Computed values

At the DFT-r2SCAN level, NbBiK2O6 (R-3) shows a total magnetic moment of 0.00 μB per formula unit.
At the DFT-r2SCAN level, Zn3Ni2U (Imm2) shows a total magnetic moment of 0.00 μB per formula unit.
At the DFT-r2SCAN level, Ca8In2O11 (Cmcm) shows a total magnetic moment of 0.00 μB per formula unit.
At the DFT-r2SCAN level, 1T-tantalum carbosulfide (P-3m1) shows a total magnetic moment of 0.00 μB per formula unit.
At the DFT-r2SCAN level, Co2La2O3Se2 (I4/mmm) shows a total magnetic moment of 0.00 μB per formula unit.
At the DD-PBE0 level, SnMnNa2Se4 (I-4) shows a total magnetic moment of 0.00 μB per formula unit.
According to r²SCAN+rVV10, pyrochlore-type lead(II) titanate has a total magnetic moment of 0.00 μB per formula unit.
At the r²SCAN+rVV10 level, Ni17Ge4Se4 (P4mm) (remark: the magnetic order is undecided) shows a total magnetic moment of 0.82 μB per formula unit.
At the DFT-r2SCAN level, Li2MgZrO4 (I-4m2) shows a total magnetic moment of 0.00 μB per formula unit.
At the DFT-r2SCAN level, Ga6Ba4O13 (I-43m) shows a total magnetic moment of 0.00 μB per formula unit.
At the DFT-PBE level, Al2TiLa3O9 (P-3m1) (remark: another spin order may be lower) shows a total magnetic moment of 0.97 μB per formula unit.
According to DFT-HSE06, CoVSrP2 (I-4m2) (remark: other calculations of this phase find no net moment) has a total magnetic moment of 2.69 μB per formula unit.
At the DFT-r2SCAN level, CeRaN2 (P6_3/mmc) shows a total magnetic moment of 0.00 μB per formula unit.
At the r²SCAN+U level, Mo2AcRbO7 (P4/mmm) shows a total magnetic moment of 0.00 μB per formula unit.
At the DFT-r2SCAN level, Re2RuO6 (P2_1/c) (remark: the magnetic order is undecided) shows a total magnetic moment of 0.00 μB per formula unit.
At the DFT-PBE level, Ga3NiSr (Cmcm) shows a total magnetic moment of 0.00 μB per formula unit.
According to r²SCAN+rVV10, CaAl3NO2F12 (Cmcm) has a total magnetic moment of 0.00 μB per formula unit.
At the r²SCAN+D4 level, ZrPO3N (Ima2) shows a total magnetic moment of 0.00 μB per formula unit.
At the DFT-r2SCAN level, Co2Ti (Cmmm) (remark: doubtful; another spin order may be lower) shows a total magnetic moment of 1.07 μB per formula unit.
At the r²SCAN+rVV10 level, PuCeBr4 (P2/m) shows a total magnetic moment of 0.00 μB per formula unit.
According to r²SCAN+rVV10, scandium thiophosphate (ScPS4) (Pnna) has a total magnetic moment of 0.00 μB per formula unit.
According to DFT-HSE06, Ni6Mn5Fe (C2/m) (remark: another spin order may be lower) has a total magnetic moment of 25.90 μB per formula unit.
At the DFT (LDA) level, NiPtCo2Fe2 (P-3m1) (remark: another spin order may be lower) shows a total magnetic moment of 9.84 μB per formula unit.
At the DFT-r2SCAN level, Zn2Be3Si5N10 (Pc) shows a total magnetic moment of 0.00 μB per formula unit.